Computed values

DFT-r2SCAN gives Hf4CN2 in P1 (ordered, space group P1, 25% unlike pairs) a density ρ of 13.20 g/cc, an average nearest-neighbor distance of 2.231 Å, an a of 6.194 Å, a b lattice parameter of 6.226 Å and a c of 6.409 Å.
DFT-r2SCAN predicts that BaCuF6 in R-3m (remark: has imaginary modes; without LO-TO splitting) has a highest-frequency Γ mode without LO–TO splitting of 601 cm-1.
r²SCAN shifted to the HSE06 gap predicts that manganese thiochromite in C2/m has a calculated absorption onset energy minus bandgap of 0.33 eV, a photon energy hν at the 10 per micron onset of direct absorption of 2.40 eV, an absorption coefficient at 589 nm from direct transitions of 0.38 per μm and an ideal solar conversion efficiency of a 0.5 micron thick PV cell without phonon-assisted absorption of 16.7 %.
DFT-r2SCAN predicts that the (10-11) facet of Ta36AuSi17C18 in R3m has a surface formation energy of 2.30 J/m².
DFT-HSE06 gives Hf2SnO5 in P21/c a calculated smallest direct gap of 3.33 eV and a calculated band gap with SOC of 3.33 eV.
r²SCAN+rVV10 gives a-Al0.95Si0.05O1.053N0.315 (remark: a learned potential made the glass; this method failed its lab check; its conductivities tend to be low) an Allen-Feldman thermal conductivity at 600 K of 1.88 W m-1 K-1.
DFT-r2SCAN gives SrPd in R-3m (remark: without LO-TO splitting) a highest-frequency Γ mode without LO–TO splitting of 199 cm-1.
DFT-r2SCAN predicts that Sc4CuRuAg4 in Cmmm (remark: doubtful: the cell and its end members may not have kept one structure) has a Sc2RuAg2–Sc2CuAg2 mixing energy (I4/mmm endmembers as reference) of 7.357 meV/atom.
DFT-r2SCAN gives CaCd2In in Cmcm an In-site Vzz of 5.41 ×10²¹ V/m², a η of the EFG at In of 0.34, a magnitude of the In quadrupole coupling constant of 101 MHz and a highest-frequency In NQR line of 16.7 MHz.
DFT-r2SCAN gives VFeNiGa in I-4m2 a bulk elastic modulus of 186 GPa.
DFT-HSE06 gives InGa2As2Sb in Cm a calculated Eg of 0.59 eV.
DFT-HSE06 predicts that Ni3RhO6 in R-3 has a calculated Eg of 0.00 eV.